DFT (PBEsol) run on wurtzite AlN (P63mc) finished: unit-cell volume (Z = 2) = 41.92 Å³
r2SCAN+rVV10 run on Hg2AsCl2 (C2/m) finished: unit-cell volume = 1015 Å³, number of atoms in the cell = 40
TM run on MgGa₂GeN₄ (No. 121) finished: unit-cell volume (16 atoms) = 185.3 Å³
PET-MAD-S 1.6 (machine-learned potential) run on Ga₂AlAs₃ (No. 157) finished: unit-cell volume = 274.5 Å³, number of atoms in the cell = 12
DFT (r2SCAN) run on V₅Mo₃ (No. 65) finished: unit-cell volume (Z = 2) = 225.4 Å³
DFT (r2SCAN) run on Fe₃Pd₄Si (No. 139) (remark: not the ground state) finished: unit-cell volume = 219.1 Å³, number of atoms in the cell = 16, volume per atom = 13.69 Å³
DFT (r2SCAN) run on NaC (No. 71) finished: unit-cell volume (8 atoms) = 141.6 Å³
DFT (LDA) run on Hf3TiO8 (Pm-3m) finished: unit-cell volume (12 atoms) = 120.1 Å³, volume per atom = 10.01 Å³
DFT (r2SCAN) run on Zr₃Co₈Zn (No. 160) finished: unit-cell volume (hexagonal axes, Z = 3) = 484.6 Å³
r2SCAN+rVV10 run on RaI₂ (No. 225) finished: unit-cell volume (Z = 4) = 596.3 Å³, volume per atom = 49.69 Å³
DFT (PBE) run on CsLiSO (No. 156) finished: unit-cell volume (Z = 2) = 209.2 Å³, volume per atom = 26.15 Å³
hybrid DFT (HSE06) run on Li₂BaAs₂ (No. 139) finished: unit-cell volume = 218.8 Å³, number of atoms in the cell = 10, volume per atom = 21.88 Å³
DFT (r2SCAN) run on rhombohedral AgBiSe2 (R-3m) finished: unit-cell volume (hexagonal axes, Z = 3) = 298.2 Å³, volume per atom = 24.85 Å³
r2SCAN+rVV10 run on Tl₂Mo₂O₇ (No. 15) finished: unit-cell volume (Z = 4) = 787.2 Å³
DFT (PBEsol) run on Zr₃GeO₈ (No. 10) finished: unit-cell volume (Z = 1) = 143.2 Å³
DFT (PBEsol) run on Ti₂NbAu (No. 123) finished: unit-cell volume = 66.13 Å³, number of atoms in the cell = 4, volume per atom = 16.53 Å³